Computed values

Formula, Symmetry, System, Functional, Frequency below which heat is carried (50%) [cm-1], Frequency below which heat is carried (90%) [cm-1]
Nb₂O₃, "C2/c, no. 15", temperature: 600 K, r2SCAN meta-GGA, 97, 216